First-principles data

Sb(SO<sub>4</sub>)F<sub>3</sub> (No. 19) was studied in r2SCAN+rVV10, where its principal EFG component V<sub>zz</sub> at the Sb site equals 14.8 ×10²¹ V/m², its Sb quadrupolar asymmetry parameter η<sub>Q</sub> equals 0.99, its modulus of the antimony nuclear quadrupole coupling e²Qq/h equals 194 MHz, its highest ν<sub>NQR</sub>(Sb) equals 51.4 MHz, its principal EFG component V<sub>zz</sub> at the S site equals -4.34 ×10²¹ V/m² and its S quadrupolar asymmetry parameter η<sub>Q</sub> equals 0.32.
Within DFT (r2SCAN), TmRu<sub>2</sub>Si<sub>2</sub> (No. 139) is found to have a principal EFG component V<sub>zz</sub> at the Ru site of 6.31 ×10²¹ V/m², a Ru quadrupolar asymmetry parameter η<sub>Q</sub> of 0.00, a modulus of the ruthenium nuclear quadrupole coupling e²Qq/h of 70.2 MHz, a highest ν<sub>NQR</sub>(Ru) of 21.0 MHz, a principal EFG component V<sub>zz</sub> at the Si site of 1.89 ×10²¹ V/m² and a Si quadrupolar asymmetry parameter η<sub>Q</sub> of 0.00.
Within DFT (r2SCAN), ZrPt9Sn2 (P4/mmm) is found to have a principal EFG component V<sub>zz</sub> at the Zr site of 0.12 ×10²¹ V/m², a Zr quadrupolar asymmetry parameter η<sub>Q</sub> of 0.00, a modulus of the zirconium nuclear quadrupole coupling e²Qq/h of 0.518 MHz, a highest ν<sub>NQR</sub>(Zr) of 0.155 MHz, a principal EFG component V<sub>zz</sub> at the Sn site of 1.20 ×10²¹ V/m² and a Sn quadrupolar asymmetry parameter η<sub>Q</sub> of 0.00.
Within DFT (r2SCAN), Y2MgCo5B2 (P4/mbm) is found to have a principal EFG component V<sub>zz</sub> at the B site of 0.25 ×10²¹ V/m², a B quadrupolar asymmetry parameter η<sub>Q</sub> of 0.05, a modulus of the boron nuclear quadrupole coupling e²Qq/h of 0.245 MHz and a highest ν<sub>NQR</sub>(B) of 0.122 MHz.
P<sub>4</sub>O<sub>6</sub>Se (No. 14) was studied in r2SCAN+rVV10, where its principal EFG component V<sub>zz</sub> at the Se site equals 47.1 ×10²¹ V/m² and its Se quadrupolar asymmetry parameter η<sub>Q</sub> equals 0.05.
Within DFT (r2SCAN), NiRh<sub>3</sub>Pt<sub>4</sub> (No. 139) is found to have a principal EFG component V<sub>zz</sub> at the Ni site of -0.51 ×10²¹ V/m², a Ni quadrupolar asymmetry parameter η<sub>Q</sub> of 0.00, a modulus of the nickel nuclear quadrupole coupling e²Qq/h of 1.99 MHz and a highest ν<sub>NQR</sub>(Ni) of 0.995 MHz.
SrRhPdSnSb (No. 129) was studied in DFT (r2SCAN), where its principal EFG component V<sub>zz</sub> at the Pd site equals -2.23 ×10²¹ V/m², its Pd quadrupolar asymmetry parameter η<sub>Q</sub> equals 0.00, its modulus of the palladium nuclear quadrupole coupling e²Qq/h equals 35.6 MHz, its highest ν<sub>NQR</sub>(Pd) equals 10.7 MHz, its principal EFG component V<sub>zz</sub> at the Sn site equals -14.8 ×10²¹ V/m² and its Sn quadrupolar asymmetry parameter η<sub>Q</sub> equals 0.00.
TaNb<sub>6</sub>Sb (No. 38) was studied in DFT (r2SCAN), where its principal EFG component V<sub>zz</sub> at the Ta site equals -13.8 ×10²¹ V/m², its Ta quadrupolar asymmetry parameter η<sub>Q</sub> equals 0.49, its modulus of the tantalum nuclear quadrupole coupling e²Qq/h equals 1058 MHz, its highest ν<sub>NQR</sub>(Ta) equals 221 MHz, its principal EFG component V<sub>zz</sub> at the Sb site equals -6.78 ×10²¹ V/m² and its Sb quadrupolar asymmetry parameter η<sub>Q</sub> equals 0.27.